Simulation summary

MACE-MPA-0 (machine-learned potential) gives CoPdPt2 [P4/mmm, #123] a cell volume (4 atoms) of 58.14 Å³.